crystal, space group, functional, remark, result
C15 Co₂Hf, Fd3̄m, GGA-PBE, -, unit-cell volume 326.4 Å³; number of atoms in the cell 24
Mg3Be2Se2Te3, Imm2, optPBE-vdW, -, unit-cell volume 536.7 Å³; number of atoms in the cell 20; volume per atom 26.83 Å³
SrZrPI, R3m, GGA-PBEsol, -, "unit-cell volume (hexagonal axes, Z = 3) 315.7 Å³"
tetragonal GaSrNO₂, P4/mmm, AM05, -, unit-cell volume (Z = 1) 61.87 Å³
rhombohedral HfPbO₃, R3̄, HSE06+D3, -, "unit-cell volume (hexagonal axes, 30 atoms) 484.8 Å³"
rhombohedral InScSi₂Se₆, R3, r2SCAN+rVV10, -, "unit-cell volume (hexagonal axes, 30 atoms) 742.2 Å³"
Pb2ScNbO6, Amm2, MACE-MPA-0 (machine-learned potential), -, unit-cell volume (Z = 2) 290.8 Å³
tetragonal AlZn₂AgS₄, I4̄, r²SCAN, -, unit-cell volume 325.8 Å³; number of atoms in the cell 16
tetragonal Bi₂Ca₃Ba₂O₂, P4̄m2, HSE, -, unit-cell volume (9 atoms) 257.7 Å³
cubic TiSrO₃, -, PET-MAD-S 1.6+D3(BJ) (machine-learned potential), -, unit-cell volume 58.99 Å³; number of atoms in the cell 5; volume per atom 11.80 Å³
FeVO4, C2/m, SevenNet-l3i5 (machine-learned potential), not the ground state, unit-cell volume 294.3 Å³; number of formula units Z 4
rhombohedral Ir₃Se₆Br₂, R3̄, r²SCAN, -, unit-cell volume (hexagonal axes) 687.7 Å³; number of formula units Z 3
monoclinic Zr₂CN, C2/m, GGA-PBEsol, -, unit-cell volume 98.88 Å³; number of atoms in the cell 8; volume per atom 12.36 Å³
rhombohedral Al₃Ga₂PAs₄, R3m, B3LYP, -, unit-cell volume (hexagonal axes) 695.0 Å³; number of formula units Z 3
Ge3Si6C, R3m, GGA-PBEsol, -, unit-cell volume (hexagonal axes) 563.1 Å³; number of atoms in the cell 30
La2Ni4ZnGe3, P4mm, GGA-PBEsol, -, unit-cell volume 168.8 Å³; number of formula units Z 1
tetragonal TlRb₄Br₅, I4, GGA-PBEsol, -, unit-cell volume 779.7 Å³; number of atoms in the cell 20
tetragonal Mo₂Si, I4/mcm, rMS-RPBEl, -, unit-cell volume 173.3 Å³; number of formula units Z 4
monoclinic PtCo₃Ti₄, C2/m, GGA-PBEsol, -, unit-cell volume 213.5 Å³; number of formula units Z 2
MgZrZn, P4/nmm, r2SCAN+SOC, -, unit-cell volume (6 atoms) 117.3 Å³
cubic Rh₇Ir, Fm3̄m, GFN1-xTB (tight binding), -, unit-cell volume (32 atoms) 457.6 Å³
orthorhombic Ga₄InP₅, Imm2, r²SCAN, -, unit-cell volume 425.2 Å³; number of atoms in the cell 20
trigonal Sn₂Si₄CGe₅, P3m1, r²SCAN, -, unit-cell volume 260.9 Å³; number of atoms in the cell 12
geikielite (MgTiO3), R-3, LDA, -, "unit-cell volume (hexagonal axes, Z = 6) 296.2 Å³; volume per atom 9.874 Å³"
cubic GeTe, -, GGA-PBEsol, -, unit-cell volume (Z = 4) 206.2 Å³
trigonal Al₃P₂As, P3m1, LDA, -, unit-cell volume (6 atoms) 125.4 Å³
orthorhombic Ga₂SrTe₄, Fddd, r2SCANh, -, unit-cell volume 7569 Å³; number of formula units Z 32
orthorhombic CrV₃B₂, Fmm2, HSE, -, unit-cell volume 238.1 Å³; number of formula units Z 4
Sc17SnSe18S18, P1, r²SCAN, -, unit-cell volume (Z = 2) 2348 Å³
B2 AuLu, Pm3̄m, GGA-PBE, -, unit-cell volume (2 atoms) 44.27 Å³
orthorhombic AlB₇N₇P, Imm2, LDA, -, unit-cell volume (32 atoms) 320.5 Å³
CuAsSe2, Pca21, r2SCAN+rVV10, -, unit-cell volume 393.8 Å³; number of formula units Z 4